First-principles data

Compound  Symmetry  System  Theory  Calculated energy gap at the surface [eV]
rhombohedral Ba6Ni5O15  R32  (01-12) surface plane, outermost layer O, subsurface Ni  r²SCAN+U  0.50